amorphous Sb32As28S40 by r²SCAN+rVV10 (remark: a learned potential made the glass) -> electronic dielectric constant 10.5, static dielectric constant ε0 19.2
melt-quenched amorphous Si43C21N27H9 (2.811 g/cc) by r²SCAN+rVV10 (remark: a learned potential made the glass) -> electronic dielectric constant 5.61, static dielectric constant ε0 9.63
melt-quenched amorphous Ge24Se62Te14 by r²SCAN+rVV10 (remark: a learned potential made the glass) -> electronic dielectric constant 6.96, static dielectric constant ε0 10.0
amorphous Ta38Ga37Ti25 oxide by r²SCAN+rVV10 (remark: a learned potential made the glass) -> electronic dielectric constant 4.21, static dielectric constant ε0 17.9
melt-quenched amorphous 77Al2O3-12Y2O3-11K2O (mol%) by r²SCAN+rVV10 (remark: a learned potential made the glass) -> electronic dielectric constant 2.79, static dielectric constant ε0 8.43
amorphous Sb35Ge13Se27Te25 by r²SCAN+rVV10 (remark: a learned potential made the glass) -> electronic dielectric constant 16.6, static dielectric constant ε0 36.1
melt-quenched amorphous 65.3Ga2O3-34.7GeO2 (mol%) by r²SCAN+rVV10 (remark: a learned potential made the glass) -> electronic dielectric constant 3.43, static dielectric constant ε0 11.6
amorphous C50H50 at 2.273 g/cm³ by r²SCAN+rVV10 (remark: a learned potential made the glass; the glass is under strong stress) -> electronic dielectric constant 4.44, static dielectric constant ε0 4.54
melt-quenched amorphous 97.4SiO2-2.6P2O5 (mol%) by r²SCAN+rVV10 (remark: a learned potential made the glass) -> electronic dielectric constant 2.16, static dielectric constant ε0 3.91
melt-quenched amorphous 56.5SiO2-30.5CaO-13Al2O3 (mol%) by r²SCAN+rVV10 (remark: a learned potential made the glass) -> electronic dielectric constant 2.51, static dielectric constant ε0 7.13